Sn6GaBi (P4/mmm); PBEsol; V/N 26 Å^3/atom
ScTa2S6 (No. 12), start: r²SCAN; G₀W₀@r2SCAN; τ_e at 2 eV (G₀W₀) 1.8 fs; single-shot GW inelastic MFP of excited electrons at 2 eV 0.4 nm; inelastic lifetime τ of 2 eV holes in the G0W0 approximation 5.7 fs; inelastic scattering length of holes at 2 eV in the G0W0 approximation 2.0 nm; single-shot GW inelastic MFP of excited electrons at 5 eV 0.5 nm
rhombohedral Sb2Te3 (R-3m); r2SCAN+rVV10 shifted to the HSE06 gap; computed onset–gap separation (E_onset − E_gap) 0.16 eV; photon energy at which the direct absorption coefficient reaches 10 μm⁻¹ 0.91 eV; α_dir(589 nm) 130 per μm; ideal solar cell efficiency for a 0.5 μm thick absorber with direct absorption only 10.8 %
B2 YAg(100)/orthorhombic LaOS(110) interface; r2SCAN+rVV10 (remark: this method failed a lab check: work of separation); separation work 3.50 J/m^2